zincblende SiGe [F-43m], vacancy-F pair (Va_Ge–Fᵢ), alloy in an ordered configuration
functional: DFT (r2SCAN)
remark: v_Ge–F_i can rearrange into a lower defect
transition level above valence band (-1/-2): 0.66 eV

fcc platinum(111)/orthorhombic nickel monosilicide (111) interface
functional: r²SCAN+rVV10
work of separation: 4.50 J/m²
shortest distance across: 2.25 Å
contact potential: 0.985 eV

ZnGa3 [Pm-3m]
functional: DFT (r2SCAN)
colour CIELAB (L*): 97
colour CIELAB (a*): 0.00
colour CIELAB (b*): 0.00
colour CIELAB (C*): 0.00

LiTiRhSi [F-43m]
functional: DFT (PBEsol)
lowest optical phonon at the zone centre (negative if imaginary): 247.6 cm⁻¹
mean electronic relative permittivity: 19.36
mean lattice thermal conductivity at 300 K: 21.62 W/(m K)
mean lattice thermal conductivity at 300 K with a single isotope of each element: 22.17 W/(m K)
long-wavelength refractive index (mean over directions): 4.400
birefringence (extraordinary less ordinary index): 0.000

monoclinic C1 Ge3 Pb2 [Cm], external pressure of 6 GPa
functional: hybrid DFT (HSE06)
calculated band gap: 0.00 eV

triclinic C₁₇H₁₁BCl₂F₂N₂O₂ [P-1]
functional: hybrid DFT (HSE06)
calculated band gap: 2.21 eV

CaTi2N3 [Immm], (011) surface
functional: DFT (r2SCAN)
surface energy: 1.49 J/m2

monoclinic C₄H₄BrN₂NaO₃ [C2/c]
functional: r²SCAN+rVV10
energy above hull: 88 meV/atom
cohesive energy: 4.83 eV/atom
density: 2.27 g/cm³

monoclinic C₆H₄N₂S₄ [P2₁/c]
functional: r²SCAN+rVV10
mean electron effective mass: 2.10 m_e

hexagonal As1 Ga1 O4 [P6₂22]
functional: DFT (r2SCAN)
density: 3.45 g/cm³
energy above competing phases: 79 meV/atom
cohesive energy: 4.42 eV/atom
measured: As1 Ga1 O4 (hexagonal, P3121): density 4.2 g/cm³

tetragonal Ba2 F1 Lu1 O3 [P4/nmm]
functional: hybrid DFT (HSE06)
calculated band gap: 4.90 eV

amorphous Ge47S30Te23
functional: r²SCAN+rVV10
remark: a learned potential made the glass
density: 4.47 g/cm³

CmAuAl4Ge2 [R-3m]
functional: DFT (r2SCAN)
volume: 20.1 Å³/atom

CdScHf2N2 [P63/mmc]
functional: DFT (r2SCAN)
bulk modulus: 157 GPa

monoclinic C2 Cs1 O6 Sr1 [C2/c]
functional: DFT (r2SCAN)
field gradient Vzz (Cs): 3.21 ×10²¹ V/m²
field gradient's asymmetry (Cs): 0.64
quadrupole coupling size (Cs): 0.267 MHz
highest NQR line (Cs): 0.055 MHz
field gradient Vzz (Sr): -2.99 ×10²¹ V/m²
field gradient's asymmetry (Sr): 0.35

monoclinic Ag2 S4 Si1 Zn1 [Pc], -1.5% uniaxial deformation along [010]
functional: DFT (r2SCAN)
hole mass (harmonic mean over directions): 0.912 m_e
energy relative to the unstrained cell: 0.809 meV/atom
uniaxial stress, positive in tension: -0.765 GPa

hexagonal Ir6 La1 Sn4 [P-6m2]
functional: DFT (r2SCAN)
absorption of a small sphere in water (400 to 700 nm): 14 μm²/μm³
absorption of a small sphere in water (700 to 1350 nm): 4.5 μm²/μm³

monoclinic Cu2 Mn3 O8 [C2/m]
functional: r²SCAN+U
energy above hull: 13 meV/atom
density: 5.33 g/cm³
measured: density 5.23 g/cm³ (monoclinic, single crystal, directly measured density, not X-ray)

orthorhombic In4 Te3 [Pnnm], mobile holes (h⁺)
functional: r²SCAN with spin–orbit coupling
remark: The undoped crystal's own electrons and holes change the coefficient by 10 μV/K or more up to 10¹⁸ per cm³ at 600 K and up to 10¹⁹ at 900 K, and the second set's often at heavier doping and lower temperature too. Those values, of which some even have their sign reversed, hang on the gap, and on giving electrons and holes the same relaxation time. r2SCAN usually makes a gap too narrow. HSE06 gives these bands a gap of 0.44 eV
Seebeck coefficient at 300 K (doping 1e+18 per cm³): 331 μV/K
Seebeck coefficient at 300 K (doping 1e+19 per cm³): 143 μV/K
Seebeck coefficient at 300 K (doping 1e+20 per cm³): 58 μV/K

orthorhombic In3 Mg2 Zn2 [Cmmm]
functional: DFT (r2SCAN)
remark: metallic, and in good metals electrons carry most of the heat
bulk over shear modulus: 3.77
longitudinal sound speed: 3.32 km/s
transverse sound speed: 1.47 km/s
mean sound speed: 1.66 km/s
Debye temperature: 179 K
minimum lattice thermal conductivity: 0.45 W/(m K)

cubic Ag1 Mg1 Ni1 Sc1 [F-43m], constrained to the MgScPdNi lattice
functional: PET-OMat-S (machine-learned potential)
lowest optical phonon at the zone centre (negative if imaginary): 104.0 cm⁻¹

AuAsSe [Pca21], electrons
functional: HSE06 with spin–orbit coupling
Seebeck coefficient at 900 K (doping 1e+18 per cm³): -231 μV/K
Seebeck coefficient at 900 K (doping 1e+19 per cm³): -359 μV/K
Seebeck coefficient at 900 K (doping 1e+20 per cm³): -190 μV/K
Seebeck coefficient at 900 K (doping 1e+21 per cm³): -80 μV/K

monoclinic B1 Cu1 O1 Se1 [Cc], external pressure of 1.5 GPa
functional: HISS+SOC
calculated smallest direct gap: 3.106 eV

monoclinic P2 Pt8 Y1 [C2/m]
functional: DFT (r2SCAN)
mean Bader basin volume (Y): 14.1 Å³
mean Bader basin volume (Pt): 17.7 Å³
mean Bader basin volume (P): 11.2 Å³